{"compound": "GaTiTeSe2Cl", "space_group": "P-3m1", "method": "r2SCAN+D4", "unit cell volume (12 atoms) [Å³]": 311.9}
{"compound": "Li7Sn", "space_group": "Fm-3m", "method": "PBE", "unit cell volume [Å³]": 598.1, "number of atoms in the cell": 32}